DFT results

| Compound | Symmetry | System | Method | Remark | Result |
|---|---|---|---|---|---|
| SnPb3S8 | P422 | - | PBEsol | - | density of states within about 0.4 eV of the Fermi energy 0.053 states/eV per atom; modulus of rigidity (Hill average) 24.38 GPa; Young's modulus E in the Hill approximation 64.46 GPa; max. Γ phonon freq. (computed cell) 482.7 cm-1; νH 0.322; polycrystalline longitudinal sound velocity 3.902 km/s |
| Nb2PdPtGe2 | Pmc21 | - | SG4 | - | density of states within about 0.4 eV of the Fermi energy 0.619 states/eV per atom |
| monoclinic Sc₅Al₃Ir₄Co₂Ni₂ | Pm, No. 6 | - | HSE06 | - | density of states within about 0.4 eV of the Fermi energy 0.247 states/eV per atom; near-EF spin polarization 45.24 %; highest spin moment of any atom 1.580 μB |
| tetragonal Ga₄AsBi₃ | I-42m, No. 121 | - | r²SCAN | - | density of states within about 0.4 eV of the Fermi energy 0.059 states/eV per atom |
| hexagonal NbS | P-6m2, No. 187 | substitutional Fe on the Nb site, 5.56% Fe | r²SCAN | - | density of states within about 0.4 eV of the Fermi energy 0.540 states/eV per atom |
| tetragonal ordered Ba₂.₅Sr₁.₅CaZn | I4mm, No. 107 | I4mm order with 47% unlike pairs | r²SCAN | - | density of states within about 0.4 eV of the Fermi energy 1.147 states/eV per atom; E − E(Imm2 ordering) -9.057 meV atom⁻¹ |
| tetragonal CaIr₂Sn₂ | P4/nmm, No. 129 | neutral antisite Ir on the Sn sublattice (4-fold site), 30-atom cell | r²SCAN | - | density of states within about 0.4 eV of the Fermi energy 0.486 states/eV per atom |
| monoclinic Zr₂TiN₂ | C2/m, No. 12 | neutral Zr vacancy defect (4-fold site), 30-atom cell | optPBE-vdW | - | density of states within about 0.4 eV of the Fermi energy 0.482 states/eV per atom |
| monoclinic Pt₃TiTeSe₇ | Cm, No. 8 | -0.8% biaxial strain in the (001) plane | BEEF-vdW | doubtful: it relaxed to a cell whose proportions differ from the given one's by over 8% | density of states within about 0.4 eV of the Fermi energy 0.179 states/eV per atom; ΔE vs. the undeformed cell 0.576 meV atom⁻¹; mean in-plane stress σ∥ (positive = tensile) -0.392 GPa |
| trigonal PtTiNb₂S₈ | P3m1, No. 156 | neutral antisite Pt on the S sublattice (site 5 of 8), 36-atom cell | BEEF-vdW | - | density of states within about 0.4 eV of the Fermi energy 0.410 states/eV per atom |
| tetragonal Fe₄RuSi₇ | I4/mmm, No. 139 | middle pair | HLE17 | - | density of states within about 0.4 eV of the Fermi energy 0.511 states/eV per atom; near-EF spin polarization -22.24 %; net spin magnetisation per cell 7.14 μB; highest spin moment of any atom 1.804 μB |
| cubic AuNiSb | F-43m, No. 216 | substitutional Pt on the Au site, 1 in 8 | rev-vdW-DF2 | - | density of states within about 0.4 eV of the Fermi energy 0.572 states/eV per atom |
| Sr2Ni2Cu2SiGe | P3m1 | 1 + 1 superlattice | AM05 | - | density of states within about 0.4 eV of the Fermi energy 0.480 states/eV per atom |
| hexagonal MoRuSi | P-6m2, No. 187 | - | PBEsol | - | density of states within about 0.4 eV of the Fermi energy 0.470 states/eV per atom |
| Y3Zr2N4 | P-3m1 | neutral Y vacancy (6-fold site), 36-atom cell | HSE06 | - | density of states within about 0.4 eV of the Fermi energy 0.369 states/eV per atom |
| triclinic Ca₂Sn₃Zn | P1, No. 1 | - | PBEsol | - | density of states within about 0.4 eV of the Fermi energy 0.464 states/eV per atom |
| tetragonal Ti₃MoCu₂ | P4/mmm, No. 123 | - | r²SCAN | - | density of states within about 0.4 eV of the Fermi energy 1.074 states/eV per atom |
| tetragonal SrCa₈Mg₄ | I4/mmm, No. 139 | substitutional Ba on the Ca site (12-fold site), 6.25% Ba | optB88-vdW | - | density of states within about 0.4 eV of the Fermi energy 1.067 states/eV per atom |
| tetragonal Ir₄InSe₈ | I-4m2, No. 119 | - | HSE06 | - | density of states within about 0.4 eV of the Fermi energy 0.485 states/eV per atom |
| Th3P4-type La₃Se₄ | - | substitutional P on the Se site, 12.5% P | LDA | - | density of states within about 0.4 eV of the Fermi energy 0.570 states/eV per atom |
| Sc2ZrNiCu2Al3 | Amm2 | - | vdW-DF3-opt1 | - | density of states within about 0.4 eV of the Fermi energy 0.585 states/eV per atom |
| orthorhombic LaAg₂Al₂ | Cmme, No. 67 | substitutional Li on the Ag site (4-fold site), 1 in 12 | r²SCAN | - | density of states within about 0.4 eV of the Fermi energy 0.563 states/eV per atom |
| AlB2-type BaGa₂ | - | neutral H at an interstitial site, 24-atom cell | LDA | - | density of states within about 0.4 eV of the Fermi energy 0.584 states/eV per atom |
| orthorhombic BaPt₂Al₂ | Cmme, No. 67 | substitutional Sn on the Al site (4-fold site), 1 in 12 | PBEsol | - | density of states within about 0.4 eV of the Fermi energy 0.548 states/eV per atom |